Calculated properties

Formula  Space group  Functional  Result
CdN2  P6/mmm  r2SCAN  unit cell volume (Z = 1) 53.22 Å³
cubic ZrO2  -  HISS  unit cell volume (Z = 4) 129.5 Å³
B2AlSb3  Imm2  PBE  unit cell volume 261.1 Å³; number of formula units Z 2
Pb2HgS2Se  P-3m1  PBEsol  unit cell volume 147.5 Å³; number of atoms in the cell 6
Sc4Zn3Al  R-3m  optPBE-vdW  unit cell volume (hexagonal axes) 457.1 Å³; number of formula units Z 3
rock salt AlAs  Fm-3m  r2SCAN  unit cell volume 146.1 Å³; number of formula units Z 4
cubic perovskite BaTiO3  -  PBE  unit cell volume 65.61 Å³; number of atoms in the cell 5
CuAsCl  P-3m1  r2SCAN  unit cell volume (6 atoms) 128.6 Å³; volume per atom 21.44 Å³
Ca3Ag3Au2  P-62m  r2SCAN  unit cell volume 187.1 Å³; number of atoms in the cell 8
Na2RuIrO6  P21/c  r²SCAN+rVV10  unit cell volume (20 atoms) 210.0 Å³; volume per atom 10.50 Å³
KNa2AuO2  Ibam  r2SCAN  unit cell volume (24 atoms) 393.4 Å³
Li2AgAl  Fm-3m  r2SCAN  unit cell volume 242.7 Å³; number of formula units Z 4